Computed values

Within MS2, rhombohedral CrF₃ (R-3c) is found to have a unit-cell volume (hexagonal axes, Z = 6) of 286.3 Å³.
BaAl4 (I4/mmm) was studied in DFT (r2SCAN), where its unit-cell volume (Z = 2) equals 235.5 Å³ and its volume per atom equals 23.55 Å³.
RbLi2F3 (Cmc21) was studied in DFT (r2SCAN), where its unit-cell volume equals 313.4 Å³, its number of formula units Z equals 4 and its volume per atom equals 13.06 Å³.
Within r2SCAN+rVV10, triclinic Fr₃Te₂Se₂ (P-1) is found to have a unit-cell volume (Z = 1) of 313.4 Å³.
triclinic PdAgAu₄ (P-1) was studied in DFT (r2SCAN), where its unit-cell volume (12 atoms) equals 204.5 Å³.
Within DFT (PBEsol), Cs2MoOBr5 (I4mm) is found to have a unit-cell volume of 591.9 Å³ and a number of atoms in the cell of 18.
trigonal SrRuIrS₆ (P312) was studied in hybrid DFT (HSE06), where its unit-cell volume (Z = 1) equals 171.3 Å³.
hexagonal NaZnSb (P6₃mc) was studied in DFT (r2SCAN), where its unit-cell volume equals 135.2 Å³, its number of atoms in the cell equals 6 and its volume per atom equals 22.53 Å³.
orthorhombic MgZn₃O₄ (Amm2) was studied in DFT (PBEsol), where its unit-cell volume (16 atoms) equals 198.3 Å³.
Within CHGNet 0.3.0 (machine-learned potential), trigonal InGaSb₂ (P3m1) is found to have a unit-cell volume (4 atoms) of 132.6 Å³.
Within PET-OMat-S (machine-learned potential), monoclinic Sn₃Ge₃S₂Te₄ (Cm) is found to have a unit-cell volume of 686.3 Å³, a number of atoms in the cell of 24 and a volume per atom of 28.59 Å³.
Within DFT (r2SCAN), α-Zn₂V₂O₇ is found to have a unit-cell volume (44 atoms) of 579.5 Å³.
orthorhombic In₃GaP₃As (Pmm2) was studied in DFT (PBEsol), where its unit-cell volume equals 196.5 Å³, its number of formula units Z equals 1 and its volume per atom equals 24.56 Å³.
trigonal CsInVBr₆ (P312) was studied in r2SCAN+U+rVV10, where its unit-cell volume (Z = 1) equals 330.8 Å³.
Within DFT (r2SCAN), trigonal Ta₃N₂ (P31m) is found to have a unit-cell volume of 921.7 Å³ and a number of formula units Z of 15.
Within DFT (r2SCAN), tetragonal CsLiSO₄ (P4/nbm) is found to have a unit-cell volume of 251.7 Å³, a number of formula units Z of 2 and a volume per atom of 17.98 Å³.